{"compound": "rocksalt InN", "method": "GGA-PBEsol", "unit-cell volume (8 atoms) [Å³]": 99.91}
{"compound": "MoSi2-type Ti₂Pd", "method": "r²SCAN", "unit-cell volume [Å³]": 95.58, "number of formula units Z": 2, "volume per atom [Å³]": 15.93}
{"compound": "tetragonal Pt₆ZnGa", "space_group": "P4/mmm", "method": "r²SCAN", "unit-cell volume [Å³]": 118.8, "number of atoms in the cell": 8}
{"compound": "Na3LaAc2Te6", "space_group": "C2/m", "method": "r²SCAN+D3(BJ)", "unit-cell volume (Z = 2) [Å³]": 851.5}
{"compound": "rhombohedral ZrTaC₂", "space_group": "R-3m", "method": "GGA-PBEsol", "unit-cell volume (hexagonal axes, Z = 6) [Å³]": 282.9}
{"compound": "LiCa2BiO", "space_group": "P4/mmm", "method": "HSE", "unit-cell volume [Å³]": 102.4, "number of atoms in the cell": 5, "volume per atom [Å³]": 20.49}
{"compound": "Ru4CuAl3", "space_group": "R-3m", "method": "r²SCAN", "unit-cell volume (hexagonal axes, Z = 3) [Å³]": 315.0, "volume per atom [Å³]": 13.13}
{"compound": "WC-type CrC", "method": "PW91", "unit-cell volume [Å³]": 16.61, "number of formula units Z": 1}
{"compound": "tetragonal ZrVSi", "space_group": "P4/nmm", "method": "GGA-PBEsol", "unit-cell volume [Å³]": 95.58, "number of atoms in the cell": 6}
{"compound": "HgBeO2", "space_group": "P42/mmc", "method": "r²SCAN+rVV10", "unit-cell volume [Å³]": 95.28, "number of formula units Z": 2}
{"compound": "monoclinic Ta₂PdS₆", "space_group": "C2/m", "method": "r²SCAN+rVV10", "unit-cell volume [Å³]": 351.0, "number of atoms in the cell": 18, "volume per atom [Å³]": 19.50}
{"compound": "trigonal SnSi₆C", "space_group": "P3m1", "method": "LDA", "unit-cell volume (8 atoms) [Å³]": 149.9}
{"compound": "NaHf2N3", "space_group": "P-3m1", "method": "GGA-PBEsol", "unit-cell volume (Z = 1) [Å³]": 75.09, "volume per atom [Å³]": 12.52}
{"compound": "monoclinic ScHf₄N", "space_group": "C2/c", "method": "r²SCAN", "unit-cell volume (Z = 4) [Å³]": 465.4}
{"compound": "α-TiBr₃", "method": "rVV10", "unit-cell volume (hexagonal axes) [Å³]": 655.3, "number of formula units Z": 6, "volume per atom [Å³]": 27.30}
{"compound": "monoclinic Tl₂HfCl₄I₂", "space_group": "C2/m", "method": "r²SCAN", "unit-cell volume [Å³]": 593.8, "number of atoms in the cell": 18, "volume per atom [Å³]": 32.99}
{"compound": "tetragonal WRuCu", "space_group": "I4mm", "method": "PET-OMat-S (machine-learned potential)", "unit-cell volume [Å³]": 83.99, "number of atoms in the cell": 6, "volume per atom [Å³]": 14.00}
{"compound": "NiTeO", "space_group": "P4/nmm", "method": "GGA-PBEsol", "unit-cell volume [Å³]": 104.0, "number of formula units Z": 2}
{"compound": "tetragonal Mg₂AuNi", "space_group": "P4/mmm", "method": "PET-OMat-S (machine-learned potential)", "unit-cell volume (4 atoms) [Å³]": 64.12, "volume per atom [Å³]": 16.03}
{"compound": "orthorhombic ZrCrSi₄C₆", "space_group": "Pmm2", "method": "r²SCAN", "unit-cell volume [Å³]": 137.0, "number of atoms in the cell": 12}
{"compound": "L12 PtNi3", "space_group": "Pm-3m", "method": "HSEsol", "unit-cell volume [Å³]": 48.37, "number of atoms in the cell": 4, "volume per atom [Å³]": 12.09}
{"compound": "orthorhombic TiMoAuAl₅", "space_group": "Pmm2", "method": "GGA-PBEsol", "unit-cell volume (8 atoms) [Å³]": 122.4, "volume per atom [Å³]": 15.30}
{"compound": "monoclinic TiSiGe", "space_group": "P2/c", "method": "GGA-PBEsol", "unit-cell volume [Å³]": 175.6, "number of atoms in the cell": 12}
{"compound": "rhombohedral BP", "space_group": "R-3m", "method": "PBE+D3", "unit-cell volume (hexagonal axes, 12 atoms) [Å³]": 139.4}